DFT results

At the PBEsol level, MnFeO2 in I41/amd shows a volume of the unit cell (16 atoms) of 158.4 Å³.

According to SOGGA, SnCuAgTe3 in P2_1/m, No. 11 has a volume of the unit cell (Z = 2) of 298.0 Å³.